DFT results

Crystal & Symmetry & System & Theory & Result \\
\hline
As₂Ga₂InSb (010) surface & Cm & thickness t = 10.5 Å & PBEsol & surface energy 0.57 J/m² \\
Sc2MgIn5 & Pbam & - & r2SCAN & electric field gradient V_zz at Sc 0.10 ×10²¹ V/m²; scandium electric field gradient (EFG) asymmetry parameter 0.29; magnitude of C_Q(Sc) 0.539 MHz; highest-frequency Sc NQR line 0.115 MHz; electric field gradient V_zz at Mg 0.75 ×10²¹ V/m²; magnesium electric field gradient (EFG) asymmetry parameter 0.29 \\
LaNi₃Zn₂ intermetallic & Cmmm & - & PBEsol & lowest Γ-point phonon frequency excluding acoustic modes (imaginary reported as negative) 88.82 cm^-1; electron-phonon interaction constant lambda 0.331; electron MFP at 300 K 5.708 nm \\
BaIBr & Pnma & at 300 K & r²SCAN+rVV10 & upper cut-off frequency enclosing 50% of the integrated spectral thermal conductivity κ(ω) for 100 nm grains 41 cm^-1; upper cut-off frequency enclosing 90% of the integrated spectral thermal conductivity κ(ω) for 100 nm grains 85 cm^-1 \\